Calculated properties

## tetragonal Ga$_2$Sc$_3$ in I4/mcm, no. 140
r2SCAN results
E$_{hull}$: 0.0 meV atom⁻¹
E$_{coh}$: 4.20 eV per atom
DOS at E$_F$: 0.33 per eV per atom
bare Sommerfeld coefficient: 3.85 mJ/(mol K²)
crystallographic density D$_x$: 4.48 g/cm^3

## TaZrVN3 in P-6, on the lattice of TaNbVN3
PBEsol+DMFT results
Sommerfeld parameter γ: 5.580 mJ/(mol K²)

## Hf2TiCrN4 in Imma, Imma order with 62% unlike pairs
PBEsol+DMFT results
Sommerfeld parameter γ: 26.096 mJ/(mol K²)

## tetragonal TiW$_2$ in I4/mmm, no. 139, (001) surface plane, thickness t = 9.5 Å
PBEsol+DMFT results
Sommerfeld parameter γ: 14.601 mJ/(mol K²)

## B2 RuTi in Pm$\bar{3}$m, no. 221
PET-OMAD-S (machine-learned potential) results
mean coefficient of linear thermal expansion at room temperature: 7.782 10⁻⁶/K
Gruneisen gamma at room temperature: 1.793
constant-pressure heat capacity (Cp) at room temperature: 46.16 J/(mol K)
S at 298.15 K: 53.48 J/(mol K)

## trigonal CrGaMnN in P$\bar{3}$m1, no. 164
r2SCAN results
E$_{hull}$: 121 meV atom⁻¹
E$_{coh}$: 4.01 eV per atom
DOS at E$_F$: 0.46 per eV per atom
bare Sommerfeld coefficient: 4.36 mJ/(mol K²)
crystallographic density D$_x$: 6.76 g/cm^3

## hexagonal Ni$_7$Ta in P$\bar{6}$m2, no. 187
r2SCAN results
E$_{hull}$: 80 meV atom⁻¹
E$_{coh}$: 5.16 eV per atom
DOS at E$_F$: 0.96 per eV per atom
bare Sommerfeld coefficient: 18.16 mJ/(mol K²)
crystallographic density D$_x$: 10.91 g/cm^3
formation energy with SOC: -0.094 eV per atom

## amorphous B45Al32Y23 oxide
r2SCAN+rVV10 results
remark: a learned potential made the glass
vibrational entropy at 300 K: 1.78 k_B per atom
zero-point energy (ZPE): 102 meV atom⁻¹

## orthorhombic Fe$_2$O$_5$Zr in Cmcm, no. 63
r2SCAN+U results
phonon entropy S$_{ph}$(50 K): 7.2 J/(mol K)
phonon entropy S$_{ph}$(100 K): 31.2 J/(mol K)
phonon entropy S$_{ph}$(200 K): 93.6 J/(mol K)
phonon entropy S$_{ph}$(298 K): 148.8 J/(mol K)
phonon entropy S$_{ph}$(600 K): 268.8 J/(mol K)
phonon entropy S$_{ph}$(1000 K): 366.4 J/(mol K)

## tetragonal Mg$_6$NiRh$_2$ in P4$_2$/mnm, no. 136
r2SCAN results
E$_{hull}$: 33 meV atom⁻¹
E$_{coh}$: 3.16 eV per atom
DOS at E$_F$: 0.49 per eV per atom
bare Sommerfeld coefficient: 10.53 mJ/(mol K²)
crystallographic density D$_x$: 4.60 g/cm^3

## orthorhombic Co$_2$YZn$_{10}$ in Fmmm, no. 69
r2SCAN results
E$_{hull}$: 30 meV atom⁻¹
E$_{coh}$: 2.37 eV per atom
DOS at E$_F$: 0.32 per eV per atom
bare Sommerfeld coefficient: 9.8 mJ/(mol K²)
crystallographic density D$_x$: 7.57 g/cm^3

## rhombohedral F$_6$MoZn in R$\bar{3}$, no. 148
r2SCAN+U results
phonon entropy S$_{ph}$(50 K): 18.4 J/(mol K)
phonon entropy S$_{ph}$(100 K): 60.8 J/(mol K)
phonon entropy S$_{ph}$(200 K): 143.2 J/(mol K)
phonon entropy S$_{ph}$(298 K): 206.4 J/(mol K)
phonon entropy S$_{ph}$(600 K): 333.6 J/(mol K)
phonon entropy S$_{ph}$(1000 K): 432.8 J/(mol K)

## trigonal CoNiSb$_4$V$_2$ in P$\bar{3}$m1, no. 164, (0001)-plane biaxial strain: +1.5%
PBEsol+DMFT results
Sommerfeld parameter γ: 25.928 mJ/(mol K²)

## triclinic V$_2$W$_3$ in P$\bar{1}$, no. 2
r2SCAN results
E$_{hull}$: 5 meV atom⁻¹
E$_{coh}$: 6.74 eV per atom
DOS at E$_F$: 0.56 per eV per atom
bare Sommerfeld coefficient: 6.65 mJ/(mol K²)
crystallographic density D$_x$: 14.64 g/cm^3
formation energy with SOC: -0.075 eV per atom

## orthorhombic AlAu$_3$Mg in Pmmm, no. 47
r2SCAN results
E$_{hull}$: 57 meV atom⁻¹
E$_{coh}$: 3.52 eV per atom
DOS at E$_F$: 0.27 per eV per atom
bare Sommerfeld coefficient: 3.10 mJ/(mol K²)
crystallographic density D$_x$: 11.78 g/cm^3
formation energy with SOC: -0.420 eV per atom

## tetragonal Al$_3$FeRu$_4$ in P4/mmm, no. 123, uniaxial strain ∥ [001]: -1.5%
PBEsol+DMFT results
Sommerfeld parameter γ: 22.856 mJ/(mol K²)

## tetragonal Al$_3$Ru$_2$Zn in P4/mmm, no. 123, (101) surface plane, thickness t = 5.8 Å
PBEsol+DMFT results
Sommerfeld parameter γ: 8.508 mJ/(mol K²)

## La9Sb5O5 in P4/n
r2SCAN+rVV10 results
E$_{hull}$: 0.0 meV atom⁻¹
E$_{coh}$: 5.98 eV per atom
DOS at E$_F$: 0.34 per eV per atom
bare Sommerfeld coefficient: 15.0 mJ/(mol K²)
crystallographic density D$_x$: 6.34 g/cm^3
formation energy with SOC: -2.496 eV per atom

## La3YIr8 in R3m
r2SCAN results
E$_{hull}$: 15 meV atom⁻¹
E$_{coh}$: 6.86 eV per atom
DOS at E$_F$: 0.35 per eV per atom
bare Sommerfeld coefficient: 9.8 mJ/(mol K²)
crystallographic density D$_x$: 15.07 g/cm^3
formation energy with SOC: -0.787 eV per atom

## NiAs-type NbS in P63/mmc
PBEsol+DMFT results
Sommerfeld parameter γ: 3.556 mJ/(mol K²)

## hexagonal CuNi$_5$ in P$\bar{6}$m2, no. 187
PBEsol+DMFT results
Sommerfeld parameter γ: 138.90 mJ/(mol K²)

## MgBe2N2 in P-3m1
r2SCAN, quasi-harmonic to first order, at constant pressure, with the electrons' part, if any results
heat capacity at constant pressure at room temperature (r2SCAN): 73.0 J/(mol K)

## tetragonal Ag$_2$Cu$_2$Ni$_3$ in I4mm, no. 107
PBEsol+DMFT results
Sommerfeld parameter γ: 33.726 mJ/(mol K²)

## alpha-quartz silica (SiO2) in P3$_2$21, no. 154, at p = 4.5 GPa
PET-OMAD-S (machine-learned potential) results
lowest zone-center optical phonon frequency (negative if imaginary): 139.1 cm⁻¹
mean coefficient of linear thermal expansion at room temperature: 7.925 10⁻⁶/K
in-plane (⊥ c) coefficient of linear thermal expansion at room temperature: 10.07 10⁻⁶/K
linear thermal expansivity along c at room temperature: 3.635 10⁻⁶/K
Gruneisen gamma at room temperature: 0.597
constant-pressure heat capacity (Cp) at room temperature: 44.82 J/(mol K)
measured: SiO2 (low quartz, P3121) at ambient pressure: linear thermal expansion coefficient = 14 10⁻⁶/K (along c, 273 to 833 K); SiO2 (quartz, P3121) at ambient pressure: linear thermal expansion coefficient = 14 10⁻⁶/K (293 to 473 K), linear thermal expansion coefficient = 14 10⁻⁶/K (in the basal plane, 273 to 373 K), heat capacity = 44.7 J/(mol K) (single crystal, 300 K); SiO2 (α-quartz, P3121) at ambient pressure: Grüneisen parameter = 0.67 (293 K)

## BaNbS3 in Pm-3m, +0.5% biaxial strain in the (001) plane
PBEsol+DMFT results
Sommerfeld parameter γ: 4.065 mJ/(mol K²)

## cubic Ga$_2$Gd$_3$Ni$_6$ in Im$\bar{3}$m, no. 229
a learned potential, harmonic, on a structure that the potential relaxed and DFT didn't results
first phononic band gap edge ratio from a machine-learned interatomic potential (upper/lower, 1 when there is no gap): 1
ZPE (MLIP): 27.4 meV atom⁻¹
MLIP vibrational entropy S$_{vib}$ at 298 K: 394 J/(mol K)

## trigonal CdO$_3$Sr$_2$ in P$\bar{3}$m1, no. 164
PBEsol results
S at 298.15 K: 166.44 J/(mol K)

## monoclinic iron monosilicide (FeSi) in P2$_1$/c, no. 14
PBEsol+DMFT results
Sommerfeld parameter γ: 9.706 mJ/(mol K²)
measured: FeSi (cubic, P213): Sommerfeld coefficient = 5.1 mJ/(mol K²) (linear term below 0.1 K, from defect-induced carriers)

## MgPd6Cu in P4/mmm
r2SCAN results
E$_{hull}$: 22 meV atom⁻¹
E$_{coh}$: 4.04 eV per atom
DOS at E$_F$: 1.05 per eV per atom
bare Sommerfeld coefficient: 19.84 mJ/(mol K²)
crystallographic density D$_x$: 10.29 g/cm^3

## tetragonal Al$_4$CoFeIr$_4$Ni$_2$Zr$_4$ in I$\bar{4}$2m, no. 121, (001)-plane biaxial strain: +1.5%
PBEsol+DMFT results
Sommerfeld parameter γ: 43.01 mJ/(mol K²)

## BaCaZn in P4/nmm
r2SCAN+rVV10 results
E$_{hull}$: 24 meV atom⁻¹
E$_{coh}$: 2.17 eV per atom
DOS at E$_F$: 0.88 per eV per atom
bare Sommerfeld coefficient: 6.24 mJ/(mol K²)
crystallographic density D$_x$: 3.80 g/cm^3

## Be5Sc in P6/mmm
r2SCAN results
lowest zone-center optical phonon frequency (negative if imaginary): 267.3 cm⁻¹
mean coefficient of linear thermal expansion at room temperature: 9.509 10⁻⁶/K
in-plane (⊥ c) coefficient of linear thermal expansion at room temperature: 9.963 10⁻⁶/K
linear thermal expansivity along c at room temperature: 8.601 10⁻⁶/K
Gruneisen gamma at room temperature: 1.147
constant-pressure heat capacity (Cp) at room temperature: 104.82 J/(mol K)